Calculated properties

Ba1 Ca3 Ir1 [#194] / r2SCAN meta-GGA / cell volume (Z = 2): 382.9 Å³
In1 Sr5 [#14] / r2SCAN meta-GGA / unit cell volume (Z = 4): 1187 Å³
Fe1 Pt1 [#221] / r2SCAN meta-GGA (remark: not the ground state) / unit-cell volume: 28.40 Å³ / number of atoms in the cell: 2
Bi1 Sb1 Tl2 [#122] / r2SCAN+rVV10 / volume of the unit cell: 615.1 Å³ / number of formula units Z: 4 / volume per atom: 38.44 Å³
ordered Sr0.5Ca0.5TiO3 [#26] / r2SCAN meta-GGA / volume of the conventional unit cell (20 atoms): 232.2 Å³
Co1 Pr1 Si1 [#129] / PET-OMat-S (machine-learned potential) (remark: doubtful: it relaxed to a cell whose proportions differ from the given one's by over 8%) / unit cell volume (Z = 2): 117.0 Å³
ordered YPt5In1.5Ga0.5 [#38] / PET-OMat-S (machine-learned potential) / unit cell volume (32 atoms): 558.7 Å³ / volume per atom: 17.46 Å³
C4 Ti3 W1 [#166] / PET-OMat-S (machine-learned potential) / unit cell volume (hexagonal axes): 246.0 Å³ / number of atoms in the cell: 24 / volume per atom: 10.25 Å³
K1 Pt1 Tl1 [#216] / r2SCAN meta-GGA / cell volume V: 1515 Å³ / number of formula units Z: 16 / volume per atom: 31.56 Å³
Be1 S2 Zn1 [#33] / r2SCAN+rVV10 / volume of the conventional unit cell: 266.7 Å³ / number of atoms in the cell: 16
Rb2GaB5O10·4H2O [#20] / r2SCAN meta-GGA / cell volume (Z = 4): 1382 Å³
Hg1 S1 Se2 Zn2 [#119] / PET-OMat-S (machine-learned potential) / conventional cell volume (12 atoms): 295.1 Å³
Pb4Ge2TeSe5 [C2/m] / DFT (PBEsol) / unit-cell volume: 641.5 Å³ / number of formula units Z: 2 / volume per atom: 26.73 Å³
Co2 Ga1 Nb2 Sb1 [#160] / r2SCAN meta-GGA / volume of the conventional unit cell (hexagonal axes): 293.9 Å³ / number of formula units Z: 3 / volume per atom: 16.33 Å³
LaIrIn4 [Pmma] / DFT (PBEsol) / unit cell volume (Z = 2): 275.7 Å³
TaW3 [P4/mmm] / DFT (PBEsol) / unit cell volume: 64.35 Å³ / number of atoms in the cell: 4
Br5 Cl1 Sn2 Sr1 [#8] / DFT (PBEsol) / cell volume V: 586.0 Å³ / number of formula units Z: 2 / volume per atom: 32.56 Å³
Cu2 S3 Se1 Si1 Zn1 [#8] / HSE06 hybrid DFT / cell volume V: 304.5 Å³ / number of formula units Z: 2
NaLiSnO3 [C2] / DFT-LDA / volume of the conventional unit cell: 313.7 Å³ / number of formula units Z: 4
Cu3 Rh8 Sn6 [#148] / DFT (PBEsol) / conventional cell volume (hexagonal axes, 51 atoms): 802.2 Å³
ZrIrSi [Pnma] / vdW-DF2 / conventional cell volume: 206.6 Å³ / number of formula units Z: 4 / volume per atom: 17.22 Å³
NbN (niobium nitride) [#225] / DFT (PBE) / cell volume: 85.78 Å³ / number of formula units Z: 4
O1 Sc3 Zn1 [#221] / r2SCAN meta-GGA / volume of the conventional unit cell (5 atoms): 82.10 Å³
La2 Mg1 [#123] / r2SCAN meta-GGA / unit cell volume (Z = 2): 201.5 Å³
Mn1 N2 Sc6 Zn1 [#155] / PET-OMat-S (machine-learned potential) / unit-cell volume (hexagonal axes): 504.3 Å³ / number of formula units Z: 3
CBr3F3Ge [C2/m] / HSE06+D3 / volume of the unit cell (32 atoms): 839.3 Å³ / volume per atom: 26.23 Å³
TlSbTe2 (thallium antimony telluride) [#166] / r2SCAN meta-GGA / unit cell volume (hexagonal axes, Z = 3): 410.6 Å³ / volume per atom: 34.22 Å³
B8 N3 Zr7 [#164] / r2SCAN meta-GGA / cell volume: 196.0 Å³ / number of formula units Z: 1 / volume per atom: 10.89 Å³
Mg6 O8 V1 [#225] / r2SCAN+U / unit cell volume: 592.8 Å³ / number of formula units Z: 4 / volume per atom: 9.880 Å³
In3 La3 Mg1 Sr1 [#160] / PET-MAD-S 1.6 (machine-learned potential) / volume of the conventional unit cell (hexagonal axes): 755.9 Å³ / number of formula units Z: 3 / volume per atom: 31.50 Å³
ordered In0.5Al0.5S [#15] / SG4 / volume of the conventional unit cell (16 atoms): 364.1 Å³
Al1 As1 B2 P2 [#119] / PET-OMat-S (machine-learned potential) / cell volume (Z = 2): 183.8 Å³ / volume per atom: 15.32 Å³